DFT results

When hexagonal Rb3Bi (P63/mmc) is calculated with r²SCAN + spin-orbit coupling (remark: The undoped crystal's own electrons and holes change the coefficient by 10 μV/K or more up to 10²⁰ per cm³ at 300 K, up to 10²¹ at 600 K and up to 10²¹ at 900 K, and the second set's often at heavier doping and lower temperature too. Those values, of which some even have their sign reversed, hang on the overlap, and on giving electrons and holes the same relaxation time. r2SCAN can close a real gap. HSE06 gives these bands no gap), the thermopower of the undoped material at 300 K assuming DOS-proportional scattering is -15 μV K⁻¹, the thermopower of the undoped material at 600 K assuming DOS-proportional scattering is -22 μV K⁻¹ and the thermopower of the undoped material at 900 K assuming DOS-proportional scattering is -23 μV K⁻¹.

When Sr5Bi2O2 (P4/mmm) is calculated with r²SCAN + spin-orbit coupling (remark: The undoped crystal's own electrons and holes change the coefficient by 10 μV/K or more up to 10¹⁸ per cm³ at 600 K and up to 10¹⁹ at 900 K, and the second set's often at heavier doping and lower temperature too. Those values hang on the gap, and on giving electrons and holes the same relaxation time. r2SCAN usually makes a gap too narrow. HSE06 gives these bands a gap of 0.63 eV), the thermopower of the undoped material at 300 K assuming DOS-proportional scattering is 257 μV K⁻¹, the thermopower of the undoped material at 600 K assuming DOS-proportional scattering is 92 μV K⁻¹ and the thermopower of the undoped material at 900 K assuming DOS-proportional scattering is 18 μV K⁻¹.

We ran HSE06 + spin-orbit coupling on hafnium(IV) selenide (R-3m) and found that its thermopower of the undoped material at 600 K assuming DOS-proportional scattering is 459 μV K⁻¹ and its thermopower of the undoped material at 900 K assuming DOS-proportional scattering is 260 μV K⁻¹.

We ran r²SCAN + spin-orbit coupling on tungstia (Im-3) (remark: The undoped crystal's own electrons and holes change the coefficient by 10 μV/K or more up to 10¹⁹ per cm³ at 900 K, and the second set's often at heavier doping and lower temperature too. Those values, of which some even have their sign reversed, hang on the gap, and on giving electrons and holes the same relaxation time. r2SCAN usually makes a gap too narrow. HSE06 gives these bands a gap of 1.89 eV) and found that its thermopower of the undoped material at 600 K assuming DOS-proportional scattering is -865 μV K⁻¹ and its thermopower of the undoped material at 900 K assuming DOS-proportional scattering is -583 μV K⁻¹.

When bismuthinite (bismuth sulphide) is calculated with r²SCAN + spin-orbit coupling (remark: The undoped crystal's own electrons and holes change the coefficient by 10 μV/K or more up to 10¹⁸ per cm³ at 900 K, and the second set's often at heavier doping and lower temperature too. Those values hang on the gap, and on giving electrons and holes the same relaxation time. r2SCAN usually makes a gap too narrow), the thermopower of the undoped material at 600 K assuming DOS-proportional scattering is -843 μV K⁻¹ and the thermopower of the undoped material at 900 K assuming DOS-proportional scattering is -589 μV K⁻¹.

We ran r²SCAN + spin-orbit coupling on YbI2 (P-3m1) (remark: The undoped crystal's own electrons and holes change the coefficient by 10 μV/K or more up to 10¹⁹ per cm³ at 300 K, up to 10²¹ at 600 K and up to 10²¹ at 900 K, and the second set's often at heavier doping and lower temperature too. Those values, of which some even have their sign reversed, hang on the gap, and on giving electrons and holes the same relaxation time. r2SCAN usually makes a gap too narrow. HSE06 gives these bands a gap of 2.43 eV; The holes are so heavy that they may hop rather than move in bands, which the calculation assumes) and found that its thermopower of the undoped material at 300 K assuming DOS-proportional scattering is -576 μV K⁻¹, its thermopower of the undoped material at 600 K assuming DOS-proportional scattering is -274 μV K⁻¹ and its thermopower of the undoped material at 900 K assuming DOS-proportional scattering is -198 μV K⁻¹.

We ran HSE06 + spin-orbit coupling on SrIn2 (P63/mmc) and found that its thermopower of the undoped material at 300 K assuming DOS-proportional scattering is -6 μV K⁻¹.

We ran r²SCAN + spin-orbit coupling on Ca2CdP2 (Cmc21) and found that its thermopower of the undoped material at 900 K assuming DOS-proportional scattering is 90 μV K⁻¹.

When PdPt3Se8 (R-3m) is calculated with r²SCAN + spin-orbit coupling (remark: The undoped crystal's own electrons and holes change the coefficient by 10 μV/K or more up to 10²⁰ per cm³ at 300 K, up to 10²⁰ at 600 K and up to 10²¹ at 900 K, and the second set's often at heavier doping and lower temperature too. Those values, of which some even have their sign reversed, hang on the overlap, and on giving electrons and holes the same relaxation time. r2SCAN can close a real gap. HSE06 gives these bands a gap of 0.06 eV), the thermopower of the undoped material at 300 K assuming DOS-proportional scattering is -77 μV K⁻¹, the thermopower of the undoped material at 600 K assuming DOS-proportional scattering is -66 μV K⁻¹ and the thermopower of the undoped material at 900 K assuming DOS-proportional scattering is -57 μV K⁻¹.

We ran HSE06 + spin-orbit coupling on Ba2Cu2ZrS5 (C2/m) and found that its thermopower of the undoped material at 600 K assuming DOS-proportional scattering is -237 μV K⁻¹ and its thermopower of the undoped material at 900 K assuming DOS-proportional scattering is -244 μV K⁻¹.

We ran r²SCAN + spin-orbit coupling on CdSiAsP (I212121) and found that its thermopower of the undoped material at 900 K assuming DOS-proportional scattering is -532 μV K⁻¹.

When Sr2IrNbO6 (C2/m) is calculated with r²SCAN + spin-orbit coupling (remark: The undoped crystal's own electrons and holes change the coefficient by 10 μV/K or more up to 10¹⁸ per cm³ at 900 K, and the second set's often at heavier doping and lower temperature too. Those values hang on the gap, and on giving electrons and holes the same relaxation time. r2SCAN usually makes a gap too narrow. HSE06 gives these bands a gap of 2.55 eV), the thermopower of the undoped material at 900 K assuming DOS-proportional scattering is -799 μV K⁻¹.

We ran r²SCAN + spin-orbit coupling on Ba2Ca2BiAsO (I4mm) (remark: The undoped crystal's own electrons and holes change the coefficient by 10 μV/K or more up to 10¹⁹ per cm³ at 600 K and up to 10¹⁹ at 900 K, and the second set's often at heavier doping and lower temperature too. Those values hang on the gap, and on giving electrons and holes the same relaxation time. r2SCAN usually makes a gap too narrow. HSE06 gives these bands a gap of 0.39 eV) and found that its thermopower of the undoped material at 300 K assuming DOS-proportional scattering is -144 μV K⁻¹, its thermopower of the undoped material at 600 K assuming DOS-proportional scattering is -90 μV K⁻¹ and its thermopower of the undoped material at 900 K assuming DOS-proportional scattering is -58 μV K⁻¹.

We ran r²SCAN + spin-orbit coupling on Dy2NiAs2 (P63/mmc) (remark: The undoped crystal's own electrons and holes change the coefficient by 10 μV/K or more up to 10²¹ per cm³ at 300 K, up to 10²¹ at 600 K and up to 10²¹ at 900 K, and the second set's often at heavier doping and lower temperature too. Those values, of which some even have their sign reversed, hang on the overlap, and on giving electrons and holes the same relaxation time. r2SCAN can close a real gap. In the DFT code and without spin-orbit coupling, HSE06 gives these bands no gap) and found that its thermopower of the undoped material at 300 K assuming DOS-proportional scattering is 12 μV K⁻¹, its thermopower of the undoped material at 600 K assuming DOS-proportional scattering is 13 μV K⁻¹ and its thermopower of the undoped material at 900 K assuming DOS-proportional scattering is 11 μV K⁻¹.

We ran r²SCAN + spin-orbit coupling on La2PdS3 (C2/c) and found that its thermopower of the undoped material at 900 K assuming DOS-proportional scattering is -698 μV K⁻¹.

We ran HSE06 + spin-orbit coupling on AgBiIn4S8 (R3m) and found that its thermopower of the undoped material at 600 K assuming DOS-proportional scattering is -512 μV K⁻¹ and its thermopower of the undoped material at 900 K assuming DOS-proportional scattering is -338 μV K⁻¹.